| Compound | Space group | Method | Result |
|---|---|---|---|
| monoclinic Ca<sub>2</sub>Ba<sub>2</sub>SiGeTe<sub>8</sub> | Pm | GAM | volume of the unit cell (14 atoms) 537.7 Å³ |
| orthorhombic HfWSi<sub>2</sub> | Imm2 | HSE06 | unit cell volume (Z = 2) 128.9 Å³ |
| rhombohedral MoLi<sub>2</sub>O<sub>4</sub> | R-3 | r2SCAN+D3 | cell volume (hexagonal axes) 1662 Å³; number of formula units Z 18 |
| Al4N3Sb | Pm | HSE06 | unit-cell volume 121.6 Å³; number of formula units Z 1 |